Calculated properties

1. Cu₆SnWS₈ [F4̄3m], interstitial hydrogen atom: r2SCAN with HSE06 band edges FWHM at 300 K of the luminescence from hole capture by a centre of charge -1 0.20 eV
2. Ga₂S₃ [Imm2], chromium-on-gallium substitution: r2SCAN with HSE06 band edges FWHM at 300 K of the luminescence from hole capture by a centre of charge -1 0.35 eV
3. InAlAs₂ [R3m], aluminum vacancy: r2SCAN+rVV10 with HSE06 band edges (remark: further charges may be stable) FWHM at 300 K of the luminescence from hole capture by a centre of charge -1 0.23 eV
4. K2ZnSb(SH)S3 [P-1], Br on S's site, site 2i at 0.01 0.8 0.29: r2SCAN with HSE06 band edges FWHM at 300 K of the luminescence from hole capture by a centre of charge 0 0.53 eV
5. BaSb₂O₆ [P3̄1m], native antimony interstitial: r2SCAN with HSE06 band edges (remark: further charges may be stable) FWHM at 300 K of the luminescence from hole capture by a centre of charge +2 0.66 eV
6. Sr₆SnO₈ [Fm3̄m], aluminum-on-tin substitution: r2SCAN with HSE06 band edges (remark: further charges may be stable) free-to-bound emission linewidth at 300 K (electron capture in charge state 0) 0.68 eV
7. BaLaAuTeSe₂ [Cmcm], selenium vacancy: r2SCAN+rVV10 with HSE06 band edges (remark: further charges may be stable) free-to-bound emission linewidth at 300 K (electron capture in charge state +2) 0.48 eV
8. 2H-WS2 [P63/mmc], F on S's site: r2SCAN+rVV10 with HSE06 band edges free-to-bound emission linewidth at 300 K (electron capture in charge state +1) 0.35 eV
9. LaPdSbO₆ [P312], interstitial hydrogen atom: r2SCAN with HSE06 band edges FWHM at 300 K of the luminescence from hole capture by a centre of charge 0 0.62 eV
10. Ba₃ThSe₅S₂ [Imm2], arsenic-on-sulfur substitution: r2SCAN+rVV10 with HSE06 band edges free-to-bound emission linewidth at 300 K (electron capture in charge state 0) 0.37 eV
11. CsErCdTe₃ [Cmcm], cadmium-on-erbium antisite: r2SCAN+rVV10 with HSE06 band edges (remark: further charges may be stable) free-to-bound emission linewidth at 300 K (electron capture in charge state 0) 0.44 eV
12. Ba₃Sc₄O₉ [R3̄m], lanthanum-on-barium substitution, Wyckoff position 6c at (0, 0, 0.42): r2SCAN with HSE06 band edges FWHM at 300 K of the luminescence from hole capture by a centre of charge 0 0.50 eV
13. Mg₆SeS₅ [C2/m], native magnesium interstitial: r2SCAN with HSE06 band edges (remark: further charges may be stable) FWHM at 300 K of the luminescence from hole capture by a centre of charge +1 0.53 eV
14. monoclinic Ba₂TiO₄, potassium-on-barium substitution, reduced coordinates (0.31, 0.16, 0.07), position 4e: r2SCAN with HSE06 band edges free-to-bound emission linewidth at 300 K (electron capture in charge state 0) 0.71 eV
15. Zn₄TeSe₃ [R3m], tellurium vacancy: r2SCAN+rVV10 with HSE06 band edges FWHM at 300 K of the luminescence from hole capture by a centre of charge -2 0.32 eV
16. delta-GeS₂ [I4₁/acd], fluorine-on-sulfur substitution, 16d site (0, 0.25, 0.01): r2SCAN+rVV10 with HSE06 band edges free-to-bound emission linewidth at 300 K (electron capture in charge state +1) 0.54 eV